Q: What does DFT (r2SCAN) give for TiNb3Cr8 (P3m1)?
A: The volume is 14 Å³ per atom.

Q: What does hybrid DFT (HSE06) give for Cu_i in monoclinic tetrabasic lead sulfate (Pb5O4(SO4)) (P21/c, #14)?
A: The transition level above valence band (+2/+1) is 0.83 eV, the transition level below conduction band (+2/+1) is 2.61 eV, the transition level above valence band (+1/0) is 2.87 eV, the transition level below conduction band (+1/0) is 0.57 eV, the transition level above valence band (0/-1) is 2.90 eV and the transition level below conduction band (0/-1) is 0.55 eV.

Task: estimate the DFT (r2SCAN) result for Cr3C (Pnma).
Answer: plasma frequency 2.46 eV, rms Fermi velocity 1.98 ×10⁵ m/s, resistivity times mean free path 17.3 ×10⁻¹⁶ Ω m², lowest plasma frequency 2.22 eV, highest plasma frequency 2.66 eV and resistivity times mean free path along best axis 15.4 ×10⁻¹⁶ Ω m²

Task: estimate the r2SCAN+U+rVV10 result for monoclinic Cs2CrCl4F2 (C2/m, #12).
Answer: electrons per atom (filled shells, F 2p) 5.5 and band centre from the valence band top (filled shells, F 2p) -3.50 eV

Q: What does r2SCAN+rVV10 give for trigonal Gd2SnI2 (P-3m1, #164) (for T = 600 K)?
A: The median speed (heat carriers along the best direction) is 1.2 km/s and the median lifetime (heat carriers along the best direction) is 11 ps.

Q: What does DFT (r2SCAN) give for orthorhombic potassium ruthenate (K2RuO4) (Pnma, #62)?
A: The volume is 18 Å³ per atom.

Q: What does r2SCAN+rVV10 give for rhombohedral KAg2IrCl6 (R-3, #148)?
A: The rms displacement at 298 K (K, c) is 0.148 Å, the rms displacement at 298 K (K, perpendicular to c) is 0.204 Å, the rms displacement at 298 K (Ag, c) is 0.271 Å, the rms displacement at 298 K (Ag, perpendicular to c) is 0.165 Å, the rms displacement at 298 K (Ir, c) is 0.149 Å and the rms displacement at 298 K (Ir, perpendicular to c) is 0.124 Å.

Q: What does DFT (r2SCAN) give for trigonal Ba3P2O2Se6 (P-3m1, #164) (-0.75% (0001) biaxial strain)?
A: The lattice constant a is 7.221 Å, the lattice constant c is 8.013 Å, the density is 4.496 g/cm³, the mean distance to the nearest neighbour is 2.139 Å, the shortest distance from O to its first shell of neighbours is 1.515 Å and the longest distance from O to its first shell of neighbours is 1.515 Å.

Task: estimate the DFT (PBEsol) result for orthorhombic Al5NP4 (Imm2, #44).
Answer: mean electron mass 0.41 electron masses

Q: What does DFT (r2SCAN) give for orthorhombic Zr4CoC2 (Cmcm, #63)?
A: The states at the Fermi level per eV per atom of its element (Zr 4d) is 0.46, the states at the Fermi level per eV per atom of its element (Co 3d) is 0.44 and the states at the Fermi level per eV per atom of its element (C 2p) is 0.090.

Task: estimate the DFT (r2SCAN) result for orthorhombic Y3Au4In2 (Amm2, #38).
Answer: computed band gap 0.0 eV

Task: estimate the DFT (r2SCAN) result for cubic RhSbSe (P213, #198).
Answer: largest shear thickness coupling k2 0.1 %, largest clamped film e31f 0.18 C/m² and largest harvesting figure 0.1 GPa

Task: estimate the DFT (r2SCAN) result for rhombohedral PdCu5AlAs2 (R3m, #160).
Answer: density 7.21 g/cm³, energy above competing phases 115 meV/atom, cohesive energy 3.78 eV/atom and states at Fermi level 0.29 per eV per atom

Task: estimate the r2SCAN+rVV10 result for tetragonal MoSi2(110) deposited on FeB-type ZrGe(001).
Answer: work of separation 2.75 J/m², shortest distance across 2.55 Å and contact potential 0.34 eV

Q: What does hybrid DFT (HSE06) give for hexagonal Th7Rh3 (P63mc, #186)?
A: The lattice constant a is 9.997 Å and the lattice constant c is 6.298 Å.
Experimentally, it has a = 10.02 Å (D10_2).

Task: estimate the DFT (r2SCAN) result for orthorhombic Sr2Ni2In (Cmmm, #65).
Answer: electrons per atom (filled shells, Ni 3d) 9.0, band centre from the Fermi level (filled shells, Ni 3d) -1.55 eV, electrons per atom (filled shells, In 5s) 1.6, band centre from the Fermi level (filled shells, In 5s) -5.35 eV, electrons per atom (filled shells, In 5p) 2.6 and band centre from the Fermi level (filled shells, In 5p) -1.54 eV